Calculated properties

Within r2SCAN, Cd16PdTe16 (space group I-43m) is found to have a magnetic moment per formula unit of 0.00 μB.
monoclinic CrCl3 was studied in r²SCAN+rVV10, where its total spin moment per formula unit equals 3.0 μB.
Within r²SCAN+rVV10, TlCuSc2SeS3 (space group P2/m) is found to have a magnetic moment per formula unit of 0.00 μB.
Within r2SCAN, rhombohedral CdIn (space group No. 166) is found to have a total magnetic moment of 0.00 μB per formula unit.
orthorhombic MgSnAs2 (space group No. 33) was studied in r²SCAN+rVV10, where its total magnetic moment per formula unit equals 0.00 μB.
trigonal AgScTi2Se6 (space group No. 162) was studied in r²SCAN+D4, where its net moment per formula unit equals 0.00 μB.
Sc8Bi7Se (space group Fm-3m) was studied in r2SCAN, where its magnetic moment per formula unit equals 0.00 μB.
hexagonal Fe6BGe2 (space group No. 189) was studied in HSE06 (remark: doubtful: the cells may be in different spin or electronic states, so their differences needn't come from the stated change), where its net magnetic moment equals 16.07 μB/formula unit.
orthorhombic Co3Ga2Ge (space group No. 65) was studied in r2SCAN, where its net magnetic moment equals 1.93 μB per formula unit.
Within r2SCAN, NpAl3 (space group Pm-3m) is found to have a net moment of 0.00 μB/formula unit.
Within HISS, monoclinic V2CrW3Pt6 (space group No. 12) (remark: not the ground state) is found to have a total spin moment per formula unit of 5.42 μB.
triclinic LiNiFe2O4 (space group No. 2) was studied in r²SCAN+U, where its magnetic moment equals 7.00 μB per formula unit.